Computed values

AgHg2AlTe4 (I-42m, #121)
functional: r2SCAN+rVV10
vibrational entropy at 50 K: 96.8 J/(mol K)
vibrational entropy at 100 K: 188.8 J/(mol K)
vibrational entropy at 200 K: 308.0 J/(mol K)
vibrational entropy at 298 K: 383.2 J/(mol K)
vibrational entropy at 600 K: 520.0 J/(mol K)
vibrational entropy at 1000 K: 621.6 J/(mol K)

BiCuZrS4 (Imma)
functional: r2SCAN
vibrational entropy at 50 K: 29.4 J/(mol K)
vibrational entropy at 100 K: 81.9 J/(mol K)
vibrational entropy at 200 K: 171.5 J/(mol K)
vibrational entropy at 298 K: 233.8 J/(mol K)
vibrational entropy at 600 K: 350.7 J/(mol K)
vibrational entropy at 1000 K: 438.9 J/(mol K)

LaPtSbO6 (P312, #149)
functional: r2SCAN
vibrational entropy at 50 K: 15.3 J/(mol K)
vibrational entropy at 100 K: 48.6 J/(mol K)
vibrational entropy at 200 K: 117.9 J/(mol K)
vibrational entropy at 298 K: 178.2 J/(mol K)
vibrational entropy at 600 K: 311.4 J/(mol K)
vibrational entropy at 1000 K: 420.3 J/(mol K)

LaGaOSe2 (Pca21)
functional: r2SCAN
vibrational entropy at 50 K: 19.5 J/(mol K)
vibrational entropy at 100 K: 58.0 J/(mol K)
vibrational entropy at 200 K: 121.0 J/(mol K)
vibrational entropy at 298 K: 165.0 J/(mol K)
vibrational entropy at 600 K: 248.5 J/(mol K)
vibrational entropy at 1000 K: 311.0 J/(mol K)

Cu6TaNbTe8 (P-4m2, #115)
functional: r2SCAN+rVV10
vibrational entropy at 50 K: 94 J/(mol K)
vibrational entropy at 100 K: 250 J/(mol K)
vibrational entropy at 200 K: 480 J/(mol K)
vibrational entropy at 298 K: 629 J/(mol K)
vibrational entropy at 600 K: 902 J/(mol K)
vibrational entropy at 1000 K: 1104 J/(mol K)

Co(BF4)2 (C2/c)
functional: r2SCAN+U+rVV10
vibrational entropy at 50 K: 26 J/(mol K)
vibrational entropy at 100 K: 72 J/(mol K)
vibrational entropy at 200 K: 154 J/(mol K)
vibrational entropy at 298 K: 221 J/(mol K)
vibrational entropy at 600 K: 373 J/(mol K)
vibrational entropy at 1000 K: 500 J/(mol K)

SrFe2(SeO3)4 (P2/m, #10)
functional: r2SCAN+U
vibrational entropy at 50 K: 34 J/(mol K)
vibrational entropy at 100 K: 116 J/(mol K)
vibrational entropy at 200 K: 279 J/(mol K)
vibrational entropy at 298 K: 410 J/(mol K)
vibrational entropy at 600 K: 694 J/(mol K)
vibrational entropy at 1000 K: 923 J/(mol K)

K3Zn(NO3)Cl4 (Pnma, #62)
functional: r2SCAN
vibrational entropy at 50 K: 68 J/(mol K)
vibrational entropy at 100 K: 174 J/(mol K)
vibrational entropy at 200 K: 320 J/(mol K)
vibrational entropy at 298 K: 416 J/(mol K)
vibrational entropy at 600 K: 602 J/(mol K)
vibrational entropy at 1000 K: 748 J/(mol K)

Mg2BN2Br (C2/c)
functional: r2SCAN
vibrational entropy at 50 K: 11.4 J/(mol K)
vibrational entropy at 100 K: 36.6 J/(mol K)
vibrational entropy at 200 K: 84.6 J/(mol K)
vibrational entropy at 298 K: 124.2 J/(mol K)
vibrational entropy at 600 K: 208.8 J/(mol K)
vibrational entropy at 1000 K: 279.0 J/(mol K)

Ba2YBiO6 (C2/m, #12)
functional: r2SCAN
vibrational entropy at 50 K: 28 J/(mol K)
vibrational entropy at 100 K: 87 J/(mol K)
vibrational entropy at 200 K: 192 J/(mol K)
vibrational entropy at 298 K: 271 J/(mol K)
vibrational entropy at 600 K: 429 J/(mol K)
vibrational entropy at 1000 K: 553 J/(mol K)

Mg2GeSe4 (Pnma)
functional: r2SCAN
vibrational entropy at 50 K: 27.3 J/(mol K)
vibrational entropy at 100 K: 83.3 J/(mol K)
vibrational entropy at 200 K: 175.7 J/(mol K)
vibrational entropy at 298 K: 238.7 J/(mol K)
vibrational entropy at 600 K: 357.0 J/(mol K)
vibrational entropy at 1000 K: 445.2 J/(mol K)

AgAsTeO6 (P-31c, #163)
functional: r2SCAN
vibrational entropy at 50 K: 19.8 J/(mol K)
vibrational entropy at 100 K: 54.0 J/(mol K)
vibrational entropy at 200 K: 118.8 J/(mol K)
vibrational entropy at 298 K: 176.4 J/(mol K)
vibrational entropy at 600 K: 306.9 J/(mol K)
vibrational entropy at 1000 K: 414.9 J/(mol K)

RbSc(SeO3)2 (P63mc, #186)
functional: r2SCAN
vibrational entropy at 50 K: 31 J/(mol K)
vibrational entropy at 100 K: 85 J/(mol K)
vibrational entropy at 200 K: 178 J/(mol K)
vibrational entropy at 298 K: 249 J/(mol K)
vibrational entropy at 600 K: 400 J/(mol K)
vibrational entropy at 1000 K: 521 J/(mol K)

petedunnite (CaZnSi2O6) (C2/c, #15)
functional: r2SCAN
vibrational entropy at 50 K: 7 J/(mol K)
vibrational entropy at 100 K: 34 J/(mol K)
vibrational entropy at 200 K: 101 J/(mol K)
vibrational entropy at 298 K: 161 J/(mol K)
vibrational entropy at 600 K: 299 J/(mol K)
vibrational entropy at 1000 K: 416 J/(mol K)

CuCrHfS4 (Cm, #8)
functional: r2SCAN
vibrational entropy at 50 K: 21.0 J/(mol K)
vibrational entropy at 100 K: 63.0 J/(mol K)
vibrational entropy at 200 K: 143.5 J/(mol K)
vibrational entropy at 298 K: 203.0 J/(mol K)
vibrational entropy at 600 K: 318.5 J/(mol K)
vibrational entropy at 1000 K: 406.0 J/(mol K)

CuScZrS4 (Imma)
functional: r2SCAN
vibrational entropy at 50 K: 15.4 J/(mol K)
vibrational entropy at 100 K: 56.7 J/(mol K)
vibrational entropy at 200 K: 137.9 J/(mol K)
vibrational entropy at 298 K: 198.1 J/(mol K)
vibrational entropy at 600 K: 313.6 J/(mol K)
vibrational entropy at 1000 K: 401.1 J/(mol K)